DFT results

- Co₅Ca₆O₁₅ (C2, No. 5): r2SCAN+U occupation n_3d per Co atom 7.0, centre of gravity of the occupied Co 3d states with respect to the top of the valence band -2.99 eV, occupation n_2p per O atom 5.1, centre of gravity of the occupied O 2p states with respect to the top of the valence band -2.72 eV
- RhNi₃Ca₂Ge₄ (P4̄m2, No. 115): r2SCAN occupation n_4p per Ge atom 3.2, barycentre of the filled part of the Ge 4p band referenced to the Fermi energy -3.43 eV